Computed values

| compound | symmetry | case | method | result |
|---|---|---|---|---|
| CdZn₄Te₄Se | Imm2, orthorhombic | valence-band holes | r²SCAN + spin-orbit coupling | highest power factor over relaxation time (300 K) 5.7 ×10¹⁰ W/(m K² s); highest power factor over relaxation time (600 K) 15 ×10¹⁰ W/(m K² s); highest power factor over relaxation time (900 K) 26 ×10¹⁰ W/(m K² s) |
| KTa₂Te₄ | C2/m, monoclinic | - | vdW-DF3-opt2 | net magnetic moment 0.0 μB per atom |
| Sr2GaTaO6 | I4/m | W on Ta's site | hybrid DFT (HSE06) | transition level above valence band (+1/0) 3.72 eV; transition level below conduction band (+1/0) 1.94 eV; transition level above valence band (0/-1) 4.25 eV; transition level below conduction band (0/-1) 1.41 eV |
| ReWMo2Se8 | Imm2 | - | r²SCAN+D3(BJ) | volume 20 Å³ per atom |